Compound & Symmetry & Case & Method & Average electron effective mass [m_0] \\
\hline
Au3NO3Se & R3c & - & HLE17 & 0.62 \\
ordered Sc0.875Al0.125N & I4/mmm & - & TASK & 0.28 \\
Na4PaU3N8 & R-3m & - & r2SCAN & 5.60 \\
Ca2Pd3O8 & R-3m & - & r2SCAN & 1.70 \\
Ba2As & Cmc21 & - & r2SCAN+rVV10 & 0.68 \\
C2N2Te2 & P212121 & - & HSE06+D3 & 1.91 \\
PbTi2SiO6 & Fm-3m & at 8 GPa & rMS-RPBEl & 0.28 \\
MgHgZn2S4 & R3m & - & HSEsol & 0.18 \\
TlGa2Cl8 & C2/m & - & r2SCAN+rVV10 & 8.50 \\
Rb2K2Sr3CaBi4 & Fmm2 & - & optB88-vdW & 0.15 \\
InC3O6H3 & R3m & - & r2SCAN & 0.61 \\
Cs2RbK3TeS2Se3 & P1 & - & LDA & 0.32 \\
RbLaTeBr2 & Cmcm & - & r2SCAN+rVV10 & 0.43 \\
NH4(H3PO4)(H2PO4) & P21/c & - & r2SCAN+rVV10 & 0.52 \\
HgInSeI & P3m1 & - & r2SCAN+rVV10 & 0.15 \\
Pb2Lu2ZnW2O12 & R-3 & - & PBEsol & 1.43 \\